Reported measurements

- PuAl2 (MgCu2 type, Fd-3m, Z = 8, Al-rich limit): unit cell volume (experimental) 483.4 Å³